SnIr2Se2S in #6 (element: Sn) was studied in a learned potential, harmonic, on a structure that the potential relaxed and DFT didn't, where its zero-point energy by a learned potential equals 36.5 meV per atom, its vibrational entropy at 298 K by a learned potential equals 179.4 J/(mol K), its mean frequency of Sn's vibrations by a learned potential equals 163 cm⁻¹ and its root-mean-square displacement of Sn along one axis at 298 K by a learned potential equals 0.066 Å.

trisodium phosphate (Na3PO4) in #62 was studied in a learned potential, harmonic, on a structure that the potential relaxed and DFT didn't, where its zero-point energy by a learned potential equals 72.8 meV per atom and its vibrational entropy at 298 K by a learned potential equals 175.2 J/(mol K). Experiment gives Na3PO4 (P-421c) a standard entropy of 41.54 cal/(mol K) (298.15 K, adiabatic calorimetry).

Within a learned potential, harmonic, on a structure that the potential relaxed and DFT didn't, RbNaSiO3 in #4 is found to have a zero-point energy by a learned potential of 70.9 meV per atom and a vibrational entropy at 298 K by a learned potential of 137.4 J/(mol K).